Calculated properties

* rhombohedral Sn3Si4Ge7 (R3m, rhombohedral): GFN1-xTB (tight binding) cell volume (hexagonal axes, Z = 3) 1051 Å³
* tetragonal LaTeI (P4/nmm, tetragonal): DFT (r2SCAN) cell volume V 210.1 Å³, number of atoms in the cell 6
* triclinic Sn3Se2S4 (P-1, triclinic): PBE+D3(BJ) cell volume V 211.5 Å³, number of formula units Z 1, volume per atom 23.50 Å³
* trigonal HfZrVO6 (P3m1, trigonal): SevenNet-0 (machine-learned potential) volume of the unit cell 94.42 Å³, number of formula units Z 1, volume per atom 10.49 Å³
* rhombohedral CSi3 (R3, rhombohedral): PET-OMAD-S (machine-learned potential) unit cell volume (hexagonal axes, Z = 9) 523.2 Å³, volume per atom 14.53 Å³
* hexagonal YSc6Se8 (P6_3mc, hexagonal): DFT (r2SCAN) cell volume 665.1 Å³, number of atoms in the cell 30
* TaMoN2 (P-6m2): DFT (PBEsol) cell volume V 41.22 Å³, number of formula units Z 1
* Y3HfN4 (Cmmm): PET-OMAD-S (machine-learned potential) conventional cell volume 213.9 Å³, number of atoms in the cell 16, volume per atom 13.37 Å³
* Zr3GaO (Cmcm): DFT (LDA) cell volume V 322.4 Å³, number of atoms in the cell 20
* monoclinic Re3S3Se2Te (Cm, monoclinic): r²SCAN+rVV10 conventional cell volume 361.0 Å³, number of formula units Z 2
* rhombohedral barium uranate (R-3m, rhombohedral): DFT (r2SCAN) unit cell volume (hexagonal axes, Z = 3) 269.5 Å³, volume per atom 14.97 Å³
* PtCu2 (I4/mmm): r²SCAN+rVV10 cell volume V (6 atoms) 75.98 Å³
* tetragonal PtSe (P4_2/mmc, tetragonal): DFT (PBEsol) cell volume V (4 atoms) 85.26 Å³
* cubic Cs3RhH6 (Fm-3m, cubic): GAM conventional cell volume (Z = 4) 818.8 Å³
* cubic tantalum metal (Im-3m, cubic): B3LYP volume of the unit cell (2 atoms) 36.96 Å³
* HfPt2Au (P4/mmm): optB88-vdW volume of the conventional unit cell 68.70 Å³, number of atoms in the cell 4, volume per atom 17.17 Å³
* hexagonal-diamond germanium (P6_3/mmc, hexagonal): DFT (r2SCAN) volume of the conventional unit cell (4 atoms) 91.24 Å³, volume per atom 22.81 Å³
* Fe6Ge2B (P-62m): DFT (r2SCAN) cell volume V (9 atoms) 102.4 Å³
* cubic cesium hexachlororhenate (Fm-3m, cubic): r²SCAN+rVV10 unit cell volume 1051 Å³, number of formula units Z 4, volume per atom 29.20 Å³
* rhombohedral Pb4SnTe5 (R-3m, rhombohedral): DFT (PBEsol) unit cell volume (hexagonal axes, Z = 3) 988.7 Å³, volume per atom 32.96 Å³
* rhombohedral NaLiNb2O6 (R3, rhombohedral): DFT (PBE) conventional cell volume (hexagonal axes) 352.8 Å³, number of formula units Z 3
* rhombohedral Sn2SeTe (R-3m, rhombohedral): optB88-vdW cell volume (hexagonal axes) 362.9 Å³, number of formula units Z 3
* tetragonal calcium acetylide (I4/mmm, tetragonal): DFT (r2SCAN) cell volume V 95.50 Å³, number of atoms in the cell 6
* tetragonal Lu2NbVO8 (I-4m2, tetragonal): WC conventional cell volume 320.0 Å³, number of atoms in the cell 24
* Sn4Te5 (I4/m): hybrid DFT (HSE06) unit cell volume 587.2 Å³, number of formula units Z 2
* tetragonal Fe2InSe2 (I4/mmm, tetragonal): revTPSS volume of the conventional unit cell 191.4 Å³, number of atoms in the cell 10, volume per atom 19.14 Å³
* tetragonal Mg3WPd12 (P4/mmm, tetragonal): DFT (r2SCAN) volume of the conventional unit cell (Z = 1) 242.3 Å³, volume per atom 15.15 Å³
* orthorhombic praseodymium gallate (Pnma, orthorhombic): r²SCAN+rVV10 unit-cell volume (Z = 4) 232.4 Å³
* tetragonal ordered TiPtAgIn0.5Al0.5 (P-4m2, tetragonal): hybrid DFT (HSE06) unit cell volume (8 atoms) 130.5 Å³, volume per atom 16.32 Å³
* rock-salt ZrN (Fm-3m): DFT (PBEsol) unit cell volume (8 atoms) 94.99 Å³, volume per atom 11.87 Å³
* hexagonal FGT (P6_3/mmc, hexagonal): r²SCAN+rVV10 unit-cell volume 233.3 Å³, number of atoms in the cell 12
* bcc antimony: SevenNet-l3i5 (machine-learned potential) cell volume V 54.88 Å³, number of atoms in the cell 2